r2SCAN gives BaCu5In (space group I-4m2) a C11 of 130 GPa, a C12 of 52.5 GPa, a C13 of 44.2 GPa, a C33 of 126 GPa, a C44 of 11.1 GPa and a C66 of 12.0 GPa. r2SCAN gives Sr6In2Ga intermetallic (space group Fmmm, orthorhombic) a C11 of 43.8 GPa, a C12 of 13.3 GPa, a C13 of 7.9 GPa, a C22 of 27.9 GPa, a C23 of 13.2 GPa and a C33 of 44.8 GPa. r2SCAN predicts that calcium dioxide (CaO2) (space group C2/c, monoclinic) has a C11 of 171 GPa, a C12 of 70.9 GPa, a C13 of 81.1 GPa, a C22 of 150 GPa, a C23 of 62.1 GPa and a C33 of 150 GPa. r2SCAN gives molybdenum manganese aluminum carbide (MoMnAlC) (space group P-3m1, trigonal) a C11 of 287 GPa, a C12 of 76.4 GPa, a C13 of 126 GPa, a C33 of 310 GPa, a C44 of 125 GPa and a C14 of -5.2 GPa. r2SCAN gives Ba2PdIn3 intermetallic (space group Cm, monoclinic) a C11 of 43.8 GPa, a C12 of 29.9 GPa, a C13 of 21.5 GPa, a C22 of 74.4 GPa, a C23 of 29.9 GPa and a C33 of 64.8 GPa. r2SCAN+rVV10 predicts that C14H18Br2I2N2 (space group P-1, triclinic) has a C45 of -4.1 GPa, a C46 of 2.5 GPa and a C56 of -2.3 GPa. r2SCAN gives Ti2Ni3Pt3 intermetallic (space group Pmmm, orthorhombic) a C11 of 348 GPa, a C12 of 181 GPa, a C13 of 175 GPa, a C22 of 357 GPa, a C23 of 178 GPa and a C33 of 347 GPa. r2SCAN+rVV10 gives Sr2GeAs2 (space group P21/c, monoclinic) a C11 of 87.4 GPa, a C12 of 25.9 GPa, a C13 of 15.9 GPa, a C22 of 76.6 GPa, a C23 of 22.7 GPa and a C33 of 101 GPa. r2SCAN predicts that Ca5MgPd6 intermetallic (space group Immm, orthorhombic) has a C11 of 101 GPa, a C12 of 53.1 GPa, a C13 of 42.0 GPa, a C22 of 91.7 GPa, a C23 of 52.3 GPa and a C33 of 96.9 GPa. r2SCAN predicts that LaCuSi (space group P63/mmc) has a C11 of 164 GPa, a C12 of 45.1 GPa, a C13 of 62.8 GPa, a C33 of 115 GPa and a C44 of 48.4 GPa. r2SCAN+rVV10 predicts that Ba4GeAs4 (space group P-43n, cubic) has a C11 of 83.7 GPa, a C12 of 19.6 GPa and a C44 of 17.1 GPa. r2SCAN+rVV10 predicts that UTa2OS6Cl6 (space group P-1, triclinic) has a C45 of 0.6 GPa, a C46 of -0.6 GPa and a C56 of -1.7 GPa.